First-principles data

Formula; Symmetry; Functional; Result
Cd2SSe; P4/mmm; PET-OMAD-S (machine-learned potential); "cell volume 84.33 Å³; number of formula units Z 1"
HfTi2TaN4; P2/m; PBE; "unit cell volume 83.82 Å³; number of formula units Z 1"
Y₂CoIn₂; C2/m; PBEsol; "unit cell volume 451.6 Å³; number of formula units Z 4; volume per atom 22.58 Å³"
RbCdCl₂Br; P4/mmm; AM05; "cell volume 150.6 Å³; number of formula units Z 1"
CrMn₃Ni₂; Amm2; MEAM (force field); "unit cell volume 143.0 Å³; number of atoms in the cell 12"
LuOsB₂; Pnma; r2SCAN; "cell volume 190.4 Å³; number of atoms in the cell 16"
KRb₃Hg₂O₄; Amm2; PBE; "volume of the conventional unit cell 501.1 Å³; number of formula units Z 2"
hafnium oxysulfide; P4/nmm; r2SCAN; "unit cell volume 80.94 Å³; number of atoms in the cell 6"
Rb2PtS2; Immm; PBEsol; cell volume (Z = 2) 256.0 Å³
ScYAlN₃; Cc; PET-OMAD-S (machine-learned potential); "conventional cell volume 324.2 Å³; number of atoms in the cell 24; volume per atom 13.51 Å³"
HfZrN2; P4/mmm; LDA; unit cell volume (4 atoms) 45.24 Å³
BaLaTe₂; R3̄m; MACE-MPA-0 (machine-learned potential); unit cell volume (hexagonal axes, 12 atoms) 457.6 Å³